Calculated properties

[DFT (r2SCAN)] ScPd8In2 (space group C2/m): absorption of a small sphere in water (400 to 700 nm) = 16 μm²/μm³, absorption of a small sphere in water (700 to 1350 nm) = 5.2 μm²/μm³
[DFT (r2SCAN)] LaGa4 (space group Imma): absorption of a small sphere in water (400 to 700 nm) = 11 μm²/μm³, absorption of a small sphere in water (700 to 1350 nm) = 2.6 μm²/μm³